Sc₄Au₆LiCu [I4mm]; DFT (r2SCAN); cell volume 426.5 Å³; number of atoms in the cell 24; volume per atom 17.77 Å³
YAl3F12 [Im-3m]; DFT (r2SCAN); cell volume 441.6 Å³; number of atoms in the cell 32
Rb2SnCl6 [R-3]; DFT (r2SCAN); unit cell volume (hexagonal axes, 27 atoms) 790.9 Å³
Cs2TlSb [P21/m]; PET-MAD-S 1.6 (machine-learned potential); volume of the unit cell 389.7 Å³; number of formula units Z 2; volume per atom 48.72 Å³